{"compound": "CdZn3S3Se", "space_group": "P3m1", "system": "neutral Zn vacancy (next to 1 S and 3 Se), 32-atom cell", "method": "r2SCAN", "mean outward displacement of first-shell atoms from the defect site [Å]": -0.064, "largest host-atom relaxation distance [Å]": 0.089}
{"compound": "brownmillerite Sr2In2O5", "system": "-1.5% uniaxial strain along [010]", "method": "r2SCAN", "electron effective mass [m_0]": 0.32}
{"compound": "La2ZnTi2O8", "space_group": "P-4m2", "method": "r2SCAN", "r.m.s. amplitude of thermal vibration of La along the c-axis at T = 298 K [Å]": 0.073, "√⟨u_⊥c²⟩ of La at 298 K [Å]": 0.068, "r.m.s. amplitude of thermal vibration of Zn along the c-axis at T = 298 K [Å]": 0.096, "√⟨u_⊥c²⟩ of Zn at 298 K [Å]": 0.088, "r.m.s. amplitude of thermal vibration of Ti along the c-axis at T = 298 K [Å]": 0.080, "√⟨u_⊥c²⟩ of Ti at 298 K [Å]": 0.059}
{"compound": "La3NiAg", "space_group": "C2/m", "method": "r2SCAN", "calculated bandgap [eV]": 0.0}
{"compound": "Ca3ZnO", "space_group": "Pm-3m", "system": "+2% biaxial strain in the (110) plane, other dimensions held", "method": "r2SCAN", "avg. NN distance rNN [Å]": 2.625, "shortest O–neighbor distance in the first coordination shell [Å]": 2.426, "maximum first-shell O–neighbour separation r_max [Å]": 2.450}
{"compound": "BaIrAl", "space_group": "Pnma", "method": "r2SCAN", "Ba 5p electron count per atom (filled states)": 5.9, "normalized first moment of the occupied Ba 5p projected density of states about EF [eV]": -13.54, "Ir 5d electron count per atom (filled states)": 8.5, "normalized first moment of the occupied Ir 5d projected density of states about EF [eV]": -2.27, "Al 3p electron count per atom (filled states)": 2.1, "normalized first moment of the occupied Al 3p projected density of states about EF [eV]": -3.36}
{"compound": "Fe8Ir", "space_group": "I4/mmm", "method": "r2SCAN", "real permittivity ε′ at 633 nm": -1.9, "imaginary relative permittivity (2nk) at 633 nm": 20}
{"compound": "La3Mg3Al8", "space_group": "Immm", "method": "r2SCAN", "average volume per atom [Å3/atom]": 22}
{"compound": "Cu2CdSnTeSe3", "space_group": "Cm", "system": "at 300 K", "method": "r2SCAN+rVV10", "phonon frequency below which 50% of the heat is carried [cm-1]": 27, "phonon frequency below which 90% of the heat is carried [cm-1]": 67}
{"compound": "CoAu2F8", "space_group": "C2/m", "method": "r2SCAN+U+rVV10", "bulk modulus B0 [GPa]": 74}
{"compound": "SrPdAuSi2", "space_group": "I-4m2", "system": "+2.4% uniaxial strain along [110], other dimensions held", "method": "r2SCAN", "softest optical mode frequency at q = 0 (negative if unstable) [cm-1]": 47.97}
{"compound": "Hf6In5Sb", "space_group": "Cmmm", "method": "r2SCAN", "bulk resistivity times mean free path along the axis where the product is largest [×10⁻¹⁶ Ω m²]": 24.3}